Simulation summary

Compound	Symmetry	Case	experiment	Method	Remark	Result
GdLi₂SiO₃N	Cm, #8	-	-	r2SCAN	the magnetic order is undecided	highest magnetic moment on any atom 6.87 μB; saturation magnetization 0.00 T; energy change from FM to the most stable non-FM ordering 0.0 meV per magnetic atom
fcc Au(111)/α-CdP₂(100), coincidence cell 2	-	-	Au on CdP2: Schottky barrier for electrons 1.17 eV (single crystal, 2e+16 carriers per cm³, n-type, metal deposited in vacuum, cleaved surface)	r²SCAN+rVV10 with HSE06 band edges	this method failed a lab check: a barrier's change between two metals on one substrate	electron Schottky barrier 1.31 eV; hole Schottky barrier 0.806 eV
MgZn2N2	P-3m1	-	-	r²SCAN + SOC	The undoped crystal's own electrons and holes change the coefficient by 10 μV/K or more up to 10¹⁸ per cm³ at 600 K and up to 10¹⁹ at 900 K, and the second set's often at heavier doping and lower temperature too. Those values, of which some even have their sign reversed, hang on the gap, and on giving electrons and holes the same relaxation time. r2SCAN usually makes a gap too narrow. HSE06 gives these bands a gap of 1.45 eV	intrinsic a-axis conductivity normalised by the relaxation time τ at 600 K 0.0073 ×10¹⁸ per Ω m s; intrinsic a-axis conductivity normalised by the relaxation time τ at 900 K 0.12 ×10¹⁸ per Ω m s; intrinsic electrical conductivity in the c direction divided by the relaxation time at 600 K 0.0074 ×10¹⁸ per Ω m s; intrinsic electrical conductivity in the c direction divided by the relaxation time at 900 K 0.12 ×10¹⁸ per Ω m s
Al₃O₃N	Pnma, #62	holes	-	r²SCAN + SOC	-	absolute Seebeck coefficient S(T = 600 K) at doping level N = 1e+18 cm⁻³ 720 μV K⁻¹; absolute Seebeck coefficient S(T = 600 K) at doping level N = 1e+19 cm⁻³ 522 μV K⁻¹; absolute Seebeck coefficient S(T = 600 K) at doping level N = 1e+20 cm⁻³ 326 μV K⁻¹; absolute Seebeck coefficient S(T = 600 K) at doping level N = 1e+21 cm⁻³ 145 μV K⁻¹
Co₃U	R3̄m, #166	+4.5% biaxial strain in the (0001) plane, other dimensions held	-	PBEsol	doubtful	DOS near E_F (about ±0.4 eV) 1.794 states/eV per atom; spin polarisation of the electronic states near the Fermi level -38.55 %; highest spin magnetic moment among all atomic sites 1.542 μB; strain energy 72.53 meV/atom; ⟨σ_∥⟩ (tension positive) 16.05 GPa
Zr₆B₂CS₃	P1̄, #2	Br incorporated on the S sublattice (site 1 of 2), 1 in 9	-	PET-OMat-S (machine-learned potential)	-	substitution energy E_sub 1.72 eV
SrEuCu2Sn4	Amm2	-	-	r2SCAN	-	worst-axis resistivity scaling figure of merit ρ_0 × λ 51.3 ×10⁻¹⁶ Ω m²
perovskite KZnF3	Pm-3m	-	-	PBEsol	-	E_form -2.56 eV atom⁻¹